Calculated properties

Formula & Symmetry & Case & Functional & Remark & Result \\
\hline
TmNiGe3 & Cmmm & - & r2SCAN & - & thulium 5d density of states at the Fermi energy per eV per thulium atom 0.40; nickel 3d density of states at the Fermi energy per eV per nickel atom 0.27; germanium 4s density of states at the Fermi energy per eV per germanium atom 0.023; germanium 4p density of states at the Fermi energy per eV per germanium atom 0.14 \\
orthorhombic Y$_{2}$ZrScP$_{2}$ & Immm & +1.6% biaxial (001) strain at constant perpendicular cell length & r2SCAN & - & nearest-neighbor distance averaged over all atoms 2.893 Å; min. Sc–1NN distance 2.854 Å; longest center-to-vertex distance in the Sc coordination polyhedron 2.896 Å \\
orthorhombic GeNb$_{4}$Te$_{4}$ & Pbam & - & r2SCAN+rVV10 & - & density of states at the Fermi energy 0.15 per eV per atom \\
L10 MnIr & P4/mmm & dilute V dopant & r2SCAN & it replaces Mn & dissolution energy at saturation 0.07 eV; ΔV 0.8 Å³ per solute atom; impurity moment μ$_{imp}$ 1.0 μ_B \\
tetragonal BaIn$_{3}$Ga & I4mm & - & r2SCAN & - & mean atomic volume 28 Å^3/atom \\
amorphous In–Se (17 at.% In and 83 at.% Se) & - & - & r2SCAN+rVV10 & a learned potential made the glass & mass density (ρ) 4.809 g/cm³; E-modulus 19.786 GPa; mean coordination number (MCN) 2.692; average bond length 2.552 Å; energy of formation ΔE$_{f}$ -0.170 eV per atom \\
Rb3Bi3Te2SSe3 & Cm & - & PBEsol & doubtful & low-frequency dielectric constant 32 \\
La6Mg2CoN & I4/m & - & r2SCAN & - & La–N nearest-neighbor distance 2.54 Å; La–Co nearest-neighbor distance 2.64 Å; La–Mg nearest-neighbor distance 3.52 Å \\
trigonal ordered Cd$_{0.25}$Zn$_{0.75}$S$_{0.75}$Te$_{0.25}$ & P3m1 & +0.75% [1$\bar{1}$00] uniaxial strain & PBEsol & - & elastic strain energy 0.277 meV/atom; uniaxial stress (tension positive) 0.522 GPa \\
triclinic ZnCoO(PO$_{4}$) & P$\bar{1}$ & - & r2SCAN+U & - & d ln M/d ln V 0.15; inverse volume compressibility 112 GPa \\
monoclinic Sr$_{3}$PtIn & C2/m & - & r2SCAN & - & main component V$_{zz}$ of the EFG tensor at In -9.20 ×10²¹ V/m²; asymmetry parameter η of the In EFG tensor 0.48; magnitude of e²qQ/h at the In site 172 MHz; highest In NQR frequency 28.1 MHz \\
AlSiSe3 & P-31m & P on Se's site & r2SCAN+rVV10 with HSE06 band edges & - & number of unpaired electrons in the +1 charge state 0.00; number of unpaired electrons in the 0 charge state 1; number of unpaired electrons in the -1 charge state 0.00 \\
tetragonal K$_{3}$SiF$_{7}$ & P4/mbm & - & r2SCAN & - & hull distance 0.0 meV/atom; cohesive energy (E$_{coh}$) 4.54 eV per atom; calculated density 2.88 g/cm³ \\
Ca4Ag3In & R-3m & - & r2SCAN & metallic, and in good metals electrons carry most of the heat & bulk-to-shear modulus ratio 1.84; v$_{l}$ 3.80 km s⁻¹; transverse speed of sound 2.13 km s⁻¹; mean acoustic wave velocity 2.37 km s⁻¹; θ$_{D}$ 239 K; minimal lattice thermal conductivity (k$_{min}$) 0.51 W/m·K \\
monoclinic GaGeCO$_{6}$ & P2$_{1}$/c & - & r2SCAN+rVV10 & - & calculated band gap 0.6 eV \\
tetragonal Pd$_{7}$ZnAs$_{2}$ & I4/mmm & - & r2SCAN & - & shear modulus μ 46.1 GPa; E-modulus 126 GPa; transverse contraction ratio 0.37; calculated density 10.1 g/cm³; inverse volume compressibility 158 GPa; universal anisotropy index A^U 0.34 \\